Calculated properties

* orthorhombic Sn2V (space group Fddd): DFT-PBEsol volume of the unit cell (Z = 16) 942.8 Å³
* hexagonal AuCsO2 (space group P63/mmc): MACE-MPA-0 (machine-learned potential) volume of the unit cell (8 atoms) 141.1 Å³
* hexagonal AlPtZr (space group P-62m): DFT (r2SCAN) volume of the unit cell (Z = 3) 159.8 Å³, volume per atom 17.75 Å³
* monoclinic sodium orthoniobate (Na3NbO4) (space group P2/c): DFT (r2SCAN) volume of the unit cell 192.5 Å³, number of formula units Z 2, volume per atom 12.03 Å³